Au2Sr3Ge2 (C2/m)
functional: HSE06
computed bandgap energy: 0.00 eV

RhInRb2O4 (P-3m1)
functional: r²SCAN
m_h* (ab plane): 4.9 mₑ

Ta4RuTe4 (C2/c)
functional: r²SCAN
average volume per atom: 29.1 A^3/atom

Tl2BaTe4 (Cccm)
functional: r²SCAN
lowest zone-centre optic mode frequency (negative when imaginary): 24.14 cm-1

TaNb (Cmme)
functional: HSE06
lowest zone-centre optic mode frequency (negative when imaginary): 62.54 cm-1

Zn2Ag4Zr3 (Cccm)
functional: r²SCAN
formation enthalpy: -0.16 eV/atom

AlAg6F12 (R-3)
functional: r²SCAN
mean phonon frequency: 211 cm-1
T_D derived from the average phonon frequency: 404 K
max. phononic bandgap width: 134 cm-1
vibrational energy at 0 K: 39.2 meV atom⁻¹
specific isochoric heat capacity c_v at T = 298 K: 0.470 J/g·K

Sr2ZnCdO2Se2 (Cm)
functional: HSE06
electron band mass: 0.24 mₑ

V2TiO5 (Cmcm)
functional: GGA-PBEsol
average volume per atom: 11.0 A^3/atom

lammerite (Cu3(AsO4)2) (P21/c)
functional: r2SCAN+DMFT at 600 K
proportion of states on the magnetic ions at the poorer edge of the DMFT band gap, defined as 0 if the gap is absent or set by a broad band: 56 %

ZrHf4N6 (Cmcm)
functional: r²SCAN
mean Bader atomic volume of hafnium: 10.7 Å3
mean Bader atomic volume of zirconium: 11.3 Å3
mean Bader atomic volume of nitrogen: 12.8 Å3

AlInZnTe4 (I-4)
functional: r2SCAN+rVV10
electron density-of-states effective mass: 0.40 mₑ
N_C (300 K): 6.3e+18 per cm³
energy separation to the next conduction band: 0.65 eV
effective mass of a hole (m*_h): 0.54 mₑ
DOS effective mass m*_DOS (holes): 1.6 mₑ
valence-band effective DOS at 300 K: 5.1e+19 per cm³